Computed values

| formula | space group | functional | result |
|---|---|---|---|
| SrThF6 | Fm-3m | r²SCAN | EFG Vzz (Sr) 0.00 ×10²¹ V/m²; EFG Vzz (Th) 0.00 ×10²¹ V/m²; EFG Vzz (F) 2.11 ×10²¹ V/m²; F quadrupolar asymmetry parameter ηQ 0.00 |
| Sr2(CN2)Cl2 | C2/m | r²SCAN | EFG Vzz (Sr) 2.46 ×10²¹ V/m²; Sr quadrupolar asymmetry parameter ηQ 0.55; magnitude of the Sr quadrupole coupling constant 18.1 MHz; position of the highest-frequency peak in the strontium NQR spectrum 2.95 MHz; EFG Vzz (C) -4.22 ×10²¹ V/m²; C quadrupolar asymmetry parameter ηQ 0.03 |
| Bi3Pd12Si | P4/mmm, #123 | r²SCAN | EFG Vzz (Si) -0.75 ×10²¹ V/m²; Si quadrupolar asymmetry parameter ηQ 0.00 |
| Sc2HfRu3Si3 (scandium hafnium ruthenium silicide) | Amm2, #38 | r²SCAN | EFG Vzz (Sc) -0.99 ×10²¹ V/m²; Sc quadrupolar asymmetry parameter ηQ 0.90; magnitude of the Sc quadrupole coupling constant 5.28 MHz; position of the highest-frequency peak in the scandium NQR spectrum 1.03 MHz; EFG Vzz (Hf) -4.47 ×10²¹ V/m²; Hf quadrupolar asymmetry parameter ηQ 0.74 |
| Cs3Np2Cl9 (cesium neptunium chloride) | R-3c, #167 | r2SCAN+U | EFG Vzz (Cs) -3.16 ×10²¹ V/m²; Cs quadrupolar asymmetry parameter ηQ 0.11; magnitude of the Cs quadrupole coupling constant 0.262 MHz; position of the highest-frequency peak in the cesium NQR spectrum 0.056 MHz |
| intermetallic Fe5CoPt4 | Pmmm, #47 | r²SCAN | EFG Vzz (Co) 4.67 ×10²¹ V/m²; Co quadrupolar asymmetry parameter ηQ 0.73; magnitude of the Co quadrupole coupling constant 47.4 MHz; position of the highest-frequency peak in the cobalt NQR spectrum 9.57 MHz |
| intermetallic YCo | R-3m, #166 | r2SCAN+rVV10 | EFG Vzz (Y) -0.41 ×10²¹ V/m²; Y quadrupolar asymmetry parameter ηQ 0.00; EFG Vzz (Co) 4.37 ×10²¹ V/m²; Co quadrupolar asymmetry parameter ηQ 0.00; magnitude of the Co quadrupole coupling constant 44.4 MHz; position of the highest-frequency peak in the cobalt NQR spectrum 9.50 MHz |
| C15H15F2N3O4S | P-1, #2 | r2SCAN+rVV10 | EFG Vzz (S) -20.1 ×10²¹ V/m²; S quadrupolar asymmetry parameter ηQ 0.40; magnitude of the S quadrupole coupling constant 33.8 MHz; position of the highest-frequency peak in the sulfur NQR spectrum 17.3 MHz |
| BaZnAlSi2 (barium zinc aluminum silicide) | I-4m2, #119 | r²SCAN | EFG Vzz (Ba) 4.75 ×10²¹ V/m²; Ba quadrupolar asymmetry parameter ηQ 0.00; magnitude of the Ba quadrupole coupling constant 27.1 MHz; position of the highest-frequency peak in the barium NQR spectrum 13.6 MHz; EFG Vzz (Zn) -1.09 ×10²¹ V/m²; Zn quadrupolar asymmetry parameter ηQ 0.00 |
| La3MgAl8 | R3m | r²SCAN | EFG Vzz (Mg) -0.14 ×10²¹ V/m²; Mg quadrupolar asymmetry parameter ηQ 0.00; magnitude of the Mg quadrupole coupling constant 0.654 MHz; position of the highest-frequency peak in the magnesium NQR spectrum 0.196 MHz |
| SrSnP (strontium tin phosphide) | P4/nmm, #129 | r2SCAN+rVV10 | EFG Vzz (P) 7.38 ×10²¹ V/m²; P quadrupolar asymmetry parameter ηQ 0.00 |
| Ba2MgAu3Zn4 | P-4m2 | r²SCAN | EFG Vzz (Ba) 0.48 ×10²¹ V/m²; magnitude of the Ba quadrupole coupling constant 2.72 MHz; position of the highest-frequency peak in the barium NQR spectrum 1.36 MHz; EFG Vzz (Mg) -0.73 ×10²¹ V/m²; Mg quadrupolar asymmetry parameter ηQ 0.00 |
| Na2CuHgCl6 (sodium copper mercury chloride) | P1, #1 | r2SCAN+U+rVV10 | EFG Vzz (Cu) -12.7 ×10²¹ V/m²; Cu quadrupolar asymmetry parameter ηQ 0.01; magnitude of the Cu quadrupole coupling constant 67.5 MHz; position of the highest-frequency peak in the copper NQR spectrum 33.7 MHz |
| Rb4CuAuAs2 (rubidium copper gold arsenide) | C2/m, #12 | r2SCAN+rVV10 | EFG Vzz (Rb) -3.06 ×10²¹ V/m²; Rb quadrupolar asymmetry parameter ηQ 0.38; magnitude of the Rb quadrupole coupling constant 9.89 MHz; position of the highest-frequency peak in the rubidium NQR spectrum 5.07 MHz; EFG Vzz (Cu) -8.63 ×10²¹ V/m²; Cu quadrupolar asymmetry parameter ηQ 0.01 |
| intermetallic NbVRhPt | Pmmm, #47 | r²SCAN | EFG Vzz (Nb) -1.68 ×10²¹ V/m²; Nb quadrupolar asymmetry parameter ηQ 0.84; magnitude of the Nb quadrupole coupling constant 13.0 MHz; position of the highest-frequency peak in the niobium NQR spectrum 2.04 MHz; EFG Vzz (V) 0.60 ×10²¹ V/m² |
| CdV2(P2O7)2 | P-1 | r2SCAN+U | EFG Vzz (Cd) 12.3 ×10²¹ V/m²; Cd quadrupolar asymmetry parameter ηQ 0.10 |